DFT results

1. AlGa<sub>12</sub>InN<sub>14</sub> (Pmm2), temperature: 300, bands: hse06, carriers: holes, doping: 19: strained cells' levels (r2SCAN, without spin-orbit coupling) hole deformation potential 2.9 eV
2. Hg2As3P (C2): strained cells' levels (r2SCAN, without spin-orbit coupling) hole deformation potential 1.2 eV